DFT results

## Rb3Cd4F12 (Im-3m)
r²SCAN results
permittivity at 633 nm (ε1): 1.0
permittivity at 633 nm (ε2): 0.11

## Sr2RhSbO6 (P21/c), vacant Sr site, in the growth environment that most promotes this defect
r2SCAN with HSE06 band edges results
remark: further charges may be stable
formation energy with Fermi level at valence band top (charge -2): 5.34 eV

## vendidaite (Al2(SO4)(OH)3Cl·6H2O)
r2SCAN+rVV10 results
hydrostatic bulk modulus: 44.8 GPa

## PbPd(IO3)4 (P1)
r²SCAN results
energy above hull: 0.0 meV/atom
cohesive energy: 3.01 eV/atom
density: 5.76 g/cm³
formation energy with spin-orbit coupling: -0.419 eV/atom

## ScCoCuIn (F-43m)
r²SCAN results
remark: metallic, and in good metals electrons carry most of the heat
bulk over shear modulus: 1.79
longitudinal sound speed: 5.06 km/s
transverse sound speed: 2.86 km/s
mean sound speed: 3.18 km/s
Debye temperature: 376 K
minimum lattice thermal conductivity: 0.95 W/(m K)

## K2PmPuTe4 (P2/m)
r2SCAN+rVV10 results
volume: 37 Å³ per atom

## Y2ZnS4 (Pnma), Mg replacing Y, 4a site at x = 0, y = 0, z = 0, growth conditions giving the lowest defect formation energy
r2SCAN with HSE06 band edges results
formation energy with Fermi level at valence band top (charge +3): 0.40 eV
formation energy with Fermi level at valence band top (charge +2): 1.02 eV
formation energy with Fermi level at valence band top (charge +1): 1.62 eV
formation energy with Fermi level at valence band top (charge 0): 1.38 eV
formation energy with Fermi level at valence band top (charge -1): 1.85 eV

## Mg2Cr3O8 (P63mc)
r2SCAN+U results
elastic constant (C11): 323 GPa
elastic constant (C12): 127 GPa
elastic constant (C13): 90.5 GPa
elastic constant (C33): 195 GPa
elastic constant (C44): 50.9 GPa

## Bi14PdBr16 (P-1)
r2SCAN+rVV10 results
elastic constant (C11): 26.6 GPa
elastic constant (C12): 14.0 GPa
elastic constant (C13): 16.4 GPa
elastic constant (C22): 25.3 GPa
elastic constant (C23): 14.3 GPa
elastic constant (C33): 31.7 GPa

## BiCdO2Cl (P21/m)
r2SCAN and r2SCAN+rVV10 results
electronic permittivity: 4.46
ionic permittivity: 10.3
refractive index: 2.11
birefringence: 0.117
reflectance below the gap: 0.128
electronic polarisability: 11.8 Å³ per formula unit

## Ba2ZnSbAs (P21/m)
r2SCAN+rVV10 results
distance to the next valence band: 0.39 eV

## CaAgP (P-62m), vacant Ag site, in the growth environment that most promotes this defect
r2SCAN with HSE06 band edges results
formation energy with Fermi level at valence band top (charge 0): 0.31 eV
formation energy with Fermi level at valence band top (charge -1): 0.34 eV

## CsPaPuO6 (Imma)
r²SCAN results
energy above hull: 54 meV/atom
cohesive energy: 6.07 eV/atom
density: 6.66 g/cm³
formation energy with spin-orbit coupling: -3.097 eV/atom

## Cs2Au2ZrS3Se (P1)
DD-r2SCANH results
calculated band gap: 2.7 eV

## Rb3CaSn2Br9 (P-3m1)
r2SCAN+rVV10 results
electron effective mass: 0.49 electron masses

## ZnFeO(AsO4) (P212121)
r2SCAN+U results
nearest neighbours (As–O): 1.67 Å
nearest neighbours (Fe–O): 1.88 Å
nearest neighbours (Zn–O): 1.88 Å

## CaPb2TeO6 (C2/m)
HSE results
lowest optical phonon at the zone centre (negative if imaginary): -28.17 cm⁻¹

## Te (tellurium) (Pnnm)
r2SCAN+rVV10 results
mean interband ε2 from 800 to 2500 nm: 5.7

## BaSr2Te3 (Immm)
r2SCAN+rVV10 results
energy above hull: 12 meV/atom
cohesive energy: 4.32 eV/atom
density: 4.92 g/cm³
formation energy with spin-orbit coupling: -2.045 eV/atom

## Sc2Sb (P4/nmm)
HSE results
calculated band gap: 0.0 eV

## U2Co3Si (P63/mmc), neutral vacant Si site, under silicon-rich conditions
r²SCAN results
formation energy: 4.0 eV

## omega-phase zirconium, (10-11) slab, top layer Zr, then Zr and Zr
r²SCAN results
outer atoms move out from slab middle (Zr): -0.05 Å

## BeCdGe2As4 (I-42m), in the BeZnGe2As4 lattice
GGA-PBEsol results
remark: without LO-TO splitting
highest zone-center phonon: 562 cm⁻¹

## NiAu2ZrO4 (Pm)
r2SCAN+U results
formation energy: -1.7 eV per atom

## NaY(PO4)F (C2/m), Cl replacing O, Wyckoff position 4i (0.24, 0, 0.99)
r2SCAN with HSE06 band edges results
zero phonon line (hole capture at charge -1): 4.46 eV
relaxation energy (hole capture at charge -1): 1.88 eV
mean phonon energy (hole capture at charge -1): 70 meV
lower bound on the Huang Rhys factor (hole capture at charge -1): 26.8
classical barrier to nonradiative capture (hole capture at charge -1): 0.89 eV
emission peak if radiative (hole capture at charge -1): 2.58 eV

## ScZr3Sb2 (I4mm), 600 K
r²SCAN results
frequency below which heat is carried (50%): 71 cm-1
frequency below which heat is carried (90%): 160 cm-1

## C8H11Br3Ti (P-1)
r2SCAN+rVV10 results
electrons per atom (filled shells, Ti 3d): 2.5
electrons per atom (filled shells, C 2p): 3.2
electrons per atom (filled shells, H 1s): 0.7
band centre from the valence band top (filled shells, H 1s): -4.91 eV
electrons per atom (filled shells, Br 4p): 5.4
band centre from the valence band top (filled shells, Br 4p): -1.79 eV

## Ca2Rh3PtGe4 (P-4m2)
r²SCAN results
reflectance (450 nm): 46 %
reflectance (550 nm): 52 %
reflectance (633 nm): 65 %
reflectance (650 nm): 66 %

## Ti3WN4 (Pm-3m)
HSE results
calculated band gap with spin-orbit coupling: 0.00 eV

## C5H11CuNO7S (P21)
r2SCAN+rVV10 shifted to the HSE06 gap results
onset of direct absorption at 1 per μm: 3.49 eV
calculated onset above band gap: 0.09 eV
onset of direct absorption at 10 per μm: 4.89 eV
direct absorption at 589 nm: 0.00 per μm
efficiency of an ideal solar cell 0.5 μm thick by direct absorption: 1.1 %

## P-4m2 CdZnTe2(112) [zincblende (110)] on P42/mnm CoF2(100), fit 3
r2SCAN+rVV10 results
work of separation: 0.576 J/m²
shortest distance across: 2.08 Å
interface dipole: -0.784 eV

## CsCrSb2S7 (C2)
DFT-LDA results
largest spin moment on one atom: 2.915 μB